Computed values

Task: estimate the r2SCAN+rVV10 result for RbCaAs (#129).
Answer: Brillouin figure (n⁷p²/ρv)_max 28.4 10⁻⁹ m² s/kg, pressure derivative of the average refractive index (dn/dP) -3.55 10⁻³ per GPa, maximum stress-optic constant C 21.4 per TPa and maximum M_2 (longitudinal acoustic mode) 10.17 10⁻¹⁵ s³/kg

Task: estimate the r2SCAN+rVV10 result for RbAg2PS4 (#121).
Answer: Brillouin figure (n⁷p²/ρv)_max 1013.6 10⁻⁹ m² s/kg, pressure derivative of the average refractive index (dn/dP) 19.14 10⁻³ per GPa, maximum stress-optic constant C 33.41 per TPa and maximum M_2 (longitudinal acoustic mode) 29.7 10⁻¹⁵ s³/kg